ordered In₀.₅Ga₀.₅Se (C2/m), isolated sheet, 1 monolayer by SCAN+rVV10 => calculated direct band gap 2.089 eV